Calculated properties

Task: estimate the r²SCAN result for Ni6CoSi7 (P4/mmm).
Answer: unit cell volume (Z = 1) 152.0 Å³ and volume per atom 10.86 Å³

Task: estimate the LDA result for KNaNb2Se6 (Cmm2).
Answer: unit cell volume 490.0 Å³, number of atoms in the cell 20 and volume per atom 24.50 Å³

Task: estimate the r²SCAN result for S3SeSn2 (C2).
Answer: unit cell volume 357.5 Å³, number of formula units Z 2 and volume per atom 29.79 Å³

Q: What does r²SCAN give for R8 Si (R-3)?
A: The unit cell volume (hexagonal axes, 24 atoms) is 436.4 Å³ and the volume per atom is 18.18 Å³.